Calculated properties

formula  space group  method  remark  result
Ni₂Pt₃RhFe₂  Cmmm  GGA-PBEsol  -  volume of the conventional unit cell 208.0 Å³; number of atoms in the cell 16
BaBeSe2  I-42d  r2SCANh  -  volume of the conventional unit cell 402.4 Å³; number of formula units Z 4
GaNi₂Sb  P-6m2  BLYP  -  volume of the conventional unit cell (4 atoms) 68.33 Å³
B₆P  Cmce  r2SCAN+rVV10  -  volume of the conventional unit cell 510.7 Å³; number of atoms in the cell 56; volume per atom 9.120 Å³
PtLaBr  P-3m1  r2SCAN+D3(BJ)-ATM  -  volume of the conventional unit cell (Z = 2) 177.5 Å³; volume per atom 29.58 Å³
CsNaInBi  R3m  PET-OMAD-S (machine-learned potential)  -  volume of the conventional unit cell (hexagonal axes) 486.1 Å³; number of atoms in the cell 12; volume per atom 40.51 Å³
Cr₂WB₃  C2/m  SevenNet-0 (machine-learned potential)  -  volume of the conventional unit cell 221.7 Å³; number of atoms in the cell 24; volume per atom 9.239 Å³
GaAlTe₅  I-4  DFT-LDA  -  volume of the conventional unit cell (Z = 2) 407.7 Å³; volume per atom 29.12 Å³
CoRh2CuAl8  Cmmm  CHGNet 0.3.0 (machine-learned potential)  -  volume of the conventional unit cell (24 atoms) 385.3 Å³
BaTc(PO4)2  C2/m  r²SCAN  -  volume of the conventional unit cell (24 atoms) 334.6 Å³
AlGaAs₂  Cc  PET-OMAD-S (machine-learned potential)  -  volume of the conventional unit cell 730.6 Å³; number of formula units Z 8
Ti₂NiTe₅  P6₃/mmc  r2SCAN+rVV10  -  volume of the conventional unit cell (Z = 2) 393.1 Å³
Co₂WTiSi₄  P2/m  PET-OMat-S (machine-learned potential)  -  volume of the conventional unit cell 105.6 Å³; number of formula units Z 1
MoW₂C₂Si  Amm2  GGA-PBEsol  -  volume of the conventional unit cell (12 atoms) 143.9 Å³; volume per atom 11.99 Å³
δ-WN  -  GGA-PBE  -  volume of the conventional unit cell (Z = 1) 20.64 Å³
Al₂Fe₃Ge  P-3m1  r²SCAN  -  volume of the conventional unit cell (6 atoms) 73.20 Å³
stishovite (SiO₂)  -  r2SCAN+D3(BJ)  -  volume of the conventional unit cell (Z = 2) 46.39 Å³
Zn₂Ni₃Zr  P-3m1  MACE-MPA-0 (machine-learned potential)  -  volume of the conventional unit cell 163.5 Å³; number of formula units Z 2; volume per atom 13.63 Å³
Sn₂NiSrGe  I4mm  HSE  -  volume of the conventional unit cell 224.7 Å³; number of formula units Z 2
ZrS2  C2/m  HSE06+D3(BJ)  -  volume of the conventional unit cell 259.7 Å³; number of atoms in the cell 12; volume per atom 21.64 Å³
Ga₃As₂N  Cc  GGA-PBE  -  volume of the conventional unit cell (Z = 4) 463.3 Å³
CuNiMg₂  Fm-3m  r²SCAN  -  volume of the conventional unit cell (16 atoms) 230.7 Å³
Cu₂BaSi  R-3m  r²SCAN  -  volume of the conventional unit cell (hexagonal axes, 12 atoms) 254.6 Å³
Rb₂B₂Se₇  C2/c  r²SCAN  -  volume of the conventional unit cell (44 atoms) 1272 Å³
antifluorite Rb2Se  Fm-3m  GGA-PBEsol  -  volume of the conventional unit cell 500.8 Å³; number of formula units Z 4
AlAsO₄  Cmmm  SevenNet-l3i5 (machine-learned potential)  -  volume of the conventional unit cell (12 atoms) 111.8 Å³
Au2AgGa2  P-3m1  AM05  -  volume of the conventional unit cell 92.88 Å³; number of formula units Z 1
Na2SnSeTe  P21/m  PET-OMat-S (machine-learned potential)  -  volume of the conventional unit cell 337.9 Å³; number of formula units Z 2; volume per atom 33.79 Å³
Sc₂O₃  C2/m  DFT-LDA  -  volume of the conventional unit cell (20 atoms) 230.3 Å³
K2CoNiF6  P4/mmm  GGA-PBE  doubtful: a missing or small moment may come from starting with too little spin, or none  volume of the conventional unit cell 131.2 Å³; number of atoms in the cell 10
BaZnIn3  I-4m2  r2SCAN+D4+SOC  -  volume of the conventional unit cell (Z = 2) 275.9 Å³
Nb-1212 (NbCu₂GdSr₂O₈)  I4/mcm  r²SCAN  -  volume of the conventional unit cell (Z = 4) 693.3 Å³